Q: What does r2SCAN give for Ba2Nb2O7 in Cmc21?
A: The highest polar LO phonon frequency is 873 cm^-1.